Crystal; Symmetry; Method; Electronic DOS at the Fermi energy [per eV per atom]
Y2Sc3Si4; P21/c; r2SCAN meta-GGA; 0.76
NiRh₂Pd; P4/mmm, #123; r2SCAN meta-GGA; 1.15
TmPtGa; Pnma, #62; r2SCAN meta-GGA; 0.45
Sc₃PtN; Pnma, #62; r2SCAN meta-GGA; 0.85
Y4Mg3Ru; P4/mmm; r2SCAN meta-GGA; 0.72
CaAu₄Cd₂; I4/mmm, #139; r2SCAN meta-GGA; 0.27
VRuB₂; Pmc2₁, #26; r2SCAN meta-GGA; 0.67
CaCu₂ZnGa; Imm2, #44; r2SCAN meta-GGA; 0.42
Sc₃WC₃; Cmcm, #63; r2SCAN meta-GGA; 0.56
YPt₆Ge; P4/mmm, #123; r2SCAN meta-GGA; 0.47
LaAu₃Ga₂; C2/m, #12; r2SCAN meta-GGA; 0.43
CuGa; P6/mmm, #191; r2SCAN meta-GGA; 0.31